r²SCAN with HSE06 band edges predicts that a native W interstitial (W_i) in ScWN3 [R3c] (in equilibrium with the competing phases the host would decompose into) (remark: further charges may be stable) has a defect formation energy ΔH_D,q (q = +6, E_F = E_V) of -8.60 eV, a defect formation energy ΔH_D,q (q = +5, E_F = E_V) of -6.93 eV, a defect formation energy ΔH_D,q (q = +4, E_F = E_V) of -5.31 eV and a defect formation energy ΔH_D,q (q = +3, E_F = E_V) of -2.91 eV.
r2SCAN gives V8C3N2 [C2/m] a NN V–N separation of 1.98 Å and a NN V–C separation of 2.00 Å.